DFT (PBEsol) run on In6BP2Sb5 (space group R3m) finished: calculated E_gap = 0.00 eV
r2SCAN-L run on Ca₅Pt₄ (space group No. 12), +2.25% (001) biaxial strain, out-of-plane dimension fixed finished: calculated E_gap = 0.00 eV
HSE06 hybrid DFT run on Cs₃AuF₂ (space group No. 26) finished: calculated E_gap = 2.88 eV
HSE06 hybrid DFT run on ZnSnCl₆ (space group No. 149) finished: calculated E_gap = 2.58 eV
TM run on CrMo₃Ru₂ (space group No. 166), (11-20)-plane biaxial strain: +1.2% finished: calculated E_gap = 0.00 eV
HSEsol run on NaCl-type LaN finished: calculated E_gap = 0.54 eV
DD-RSH-CAM run on C₁₂H₁₂S₄ (space group No. 14), under an applied pressure of 4 GPa finished: calculated E_gap = 2.63 eV
DFT (PBEsol) run on CsMo3Te3, (10-10) film, about 9 Å thick finished: calculated E_gap = 0.00 eV